Simulation summary

Calculations on FeZn7 (space group Fm-3m) with r2SCAN yield a mean atomic volume of 14 Å³/atom.